First-principles data

We ran DFT (PBE) on WN2 [P-6m2] and found that its volume of the unit cell (Z = 1) is 28.98 Å³.

We ran DFT (PBE) on Cd2STe [P-4m2] and found that its volume of the conventional unit cell (4 atoms) is 125.4 Å³.

When HfTaC2 [P4/mmm, no. 123] is calculated with DFT-LDA, the volume of the conventional unit cell (Z = 1) is 45.20 Å³.

When Mg2Cd3HgTe6 [P3m1, no. 156] is calculated with DFT (PBEsol), the volume of the conventional unit cell is 407.3 Å³, the number of formula units Z is 1 and the volume per atom is 33.94 Å³.

We ran Stillinger-Weber (force field) on ZnSe [Cmc21, no. 36] and found that its unit cell volume (8 atoms) is 182.2 Å³.

When BiScO4 [Cmmm, no. 65] is calculated with r2SCAN+rVV10, the unit cell volume is 153.4 Å³ and the number of formula units Z is 2.

We ran r2SCAN+rVV10 on Ce2MnN3 [Immm, no. 71] and found that its unit cell volume is 163.1 Å³ and its number of atoms in the cell is 12.

We ran DFT (r2SCAN) on AgHf2O3(BO3) [Pc, no. 7] and found that its unit cell volume (20 atoms) is 235.2 Å³.

We ran DFT (PBEsol) on SrSn4S5 [Immm, no. 71] and found that its unit cell volume is 488.9 Å³ and its number of formula units Z is 2.

We ran r2SCAN+rVV10 on AgIn2AsSe2 [I-4m2, no. 119] and found that its unit cell volume is 333.6 Å³ and its number of formula units Z is 2.

When wurtzite InSb is calculated with DFT (PBEsol), the unit-cell volume (Z = 2) is 140.5 Å³.

When zinc blende HgSe is calculated with DFT (PBE), the conventional cell volume (8 atoms) is 246.2 Å³.

We ran r2SCAN+U on Cu3TcO4 [P-43m, no. 215] and found that its conventional cell volume is 98.32 Å³ and its number of formula units Z is 1.

When SrMg2As2 [I4/mmm, no. 139] is calculated with DFT (r2SCAN), the cell volume V (10 atoms) is 243.9 Å³.

When Cs2BaZn2S4 [C2/m, no. 12] is calculated with optB88-vdW, the volume of the conventional unit cell is 532.0 Å³, the number of atoms in the cell is 18 and the volume per atom is 29.56 Å³.

We ran rVV10 on TaWSe3Te [Pm, no. 6] and found that its volume of the conventional unit cell is 140.6 Å³ and its number of atoms in the cell is 6.

When MgTiO3 [I4/mcm, no. 140] is calculated with PET-OMat-S+D3(BJ) (machine-learned potential), the cell volume V (Z = 4) is 208.8 Å³ and the volume per atom is 10.44 Å³.

When Na2Ge2O5 [P21/c, no. 14] is calculated with hybrid DFT (HSE06), the unit-cell volume is 519.5 Å³ and the number of atoms in the cell is 36.

We ran PET-OMAD-S (machine-learned potential) on In2Al3Sb5 [R3m, no. 160] and found that its unit cell volume (hexagonal axes) is 936.2 Å³ and its number of formula units Z is 3.

When Na3Ni2AlO6 [C2/m, no. 12] is calculated with r2SCAN+U, the unit cell volume (Z = 2) is 232.3 Å³.

We ran r2SCAN+SOC on NbW2VC4 [Cmm2, no. 35] and found that its cell volume is 166.9 Å³ and its number of atoms in the cell is 16.

When Li6AsP [P-6m2, no. 187] is calculated with HSE12s, the cell volume V is 120.2 Å³ and the number of formula units Z is 1.

When Na2Al2Sb2O7 [P-3m1, no. 164] is calculated with hybrid DFT (HSE06), the cell volume V (13 atoms) is 207.7 Å³ and the volume per atom is 15.98 Å³.

When ZrTa2Al4 [I4/mmm, no. 139] is calculated with DFT (r2SCAN), the cell volume V (Z = 2) is 243.7 Å³.